Calculated properties

OsO2 (No. 12) | DFT (r2SCAN) | cell volume V (Z = 6) 189.4 Å³